Crystal	Space group	Functional	Remark	Result
Ga5P2As2Sb	R3m	GAM	-	cell volume V (hexagonal axes) 731.8 Å³; number of formula units Z 3
Ba2Ga4Te3Se5	Pm	HISS	-	cell volume V 442.4 Å³; number of formula units Z 1
VRu2Zn	Fm-3m	GGA-PBEsol	-	volume of the unit cell (16 atoms) 209.1 Å³
L-SbOF	Pnma	r2SCAN+rVV10	-	conventional cell volume 189.2 Å³; number of atoms in the cell 12
Ti10GeSb6	P-31m	r²SCAN	-	unit cell volume 311.8 Å³; number of formula units Z 1
La6Co2Pd	P-31m	SevenNet-0 (machine-learned potential)	doubtful: it relaxed to a cell whose proportions differ from the given one's by over 8%	unit cell volume 285.7 Å³; number of atoms in the cell 9; volume per atom 31.74 Å³
L12 Pt3In	Pm-3m	rSCAN	-	unit cell volume 64.87 Å³; number of atoms in the cell 4
GaP	P63/mmc	optB88-vdW	-	cell volume V (Z = 2) 71.48 Å³
SbSI	P3m1	r2SCAN+D4	-	unit cell volume (3 atoms) 93.78 Å³
La2Ni2I	P-6m2	GGA-PBEsol	-	cell volume (Z = 1) 124.5 Å³
FeMoO4	Cmmm	r2SCAN+U	-	unit-cell volume (Z = 2) 130.2 Å³
In2Ga3P2Bi3	R3m	PET-OMAD-S (machine-learned potential)	-	unit-cell volume (hexagonal axes) 867.5 Å³; number of formula units Z 3
Fe	I4/mmm	GGA-PBE	-	volume of the conventional unit cell 21.53 Å³; number of atoms in the cell 2
BaSr2Sc2O6	I4/mmm	r²SCAN	-	unit cell volume (22 atoms) 347.2 Å³
γ-InSe	R3m	r2SCAN+D4	-	cell volume (hexagonal axes) 358.0 Å³; number of atoms in the cell 12
alpha-Ta2C	P-3m1	r²SCAN	-	volume of the unit cell (3 atoms) 41.46 Å³; volume per atom 13.82 Å³
HgIn4Sb4S	R3m	HSE12	-	cell volume V (hexagonal axes, Z = 3) 994.8 Å³
Ni4Si	I4/m	r²SCAN	-	cell volume V (Z = 2) 104.2 Å³
Mg2AgAu	P4/mmm	SevenNet-l3i5 (machine-learned potential)	-	cell volume V (Z = 1) 73.12 Å³; volume per atom 18.28 Å³
ReWS2Se2	P3m1	PBE+D3(BJ)	-	cell volume V (6 atoms) 109.9 Å³
BaRuO3	P63mc	GGA-PBEsol	-	volume of the conventional unit cell (10 atoms) 142.3 Å³
RbTaO3	P4mm	SevenNet-l3i5+D3(BJ) (machine-learned potential)	-	unit cell volume (5 atoms) 83.12 Å³
1T-TiTe2	-	LAK	-	cell volume V (3 atoms) 92.16 Å³
ScOBr	Pmmn	r2SCAN+D3(BJ)	-	unit cell volume (6 atoms) 121.0 Å³
LiBiV2O7	C2	PET-OMAD-S (machine-learned potential)	-	volume of the unit cell (22 atoms) 302.3 Å³; volume per atom 13.74 Å³
FrSmZnSe3	Cmcm	r2SCAN+rVV10	-	unit cell volume (Z = 4) 749.3 Å³; volume per atom 31.22 Å³
KNiRhCl6	P-31m	GGA-PBEsol	-	unit cell volume (18 atoms) 453.7 Å³
Ti2AuAl3	R-3m	r²SCAN	-	volume of the conventional unit cell (hexagonal axes) 290.0 Å³; number of atoms in the cell 18; volume per atom 16.11 Å³
NbHfAl	Imma	PET-OMat-S (machine-learned potential)	doubtful: it relaxed to a cell whose proportions differ from the given one's by over 8%	cell volume V (12 atoms) 233.1 Å³; volume per atom 19.42 Å³
CaZnTi4O8	Amm2	GGA-PBEsol	-	conventional cell volume (28 atoms) 282.6 Å³
CaGa2S4	Fddd	r²SCAN	-	volume of the unit cell (224 atoms) 4948 Å³
PuSn3	Pm-3m	r²SCAN	-	cell volume (Z = 1) 102.0 Å³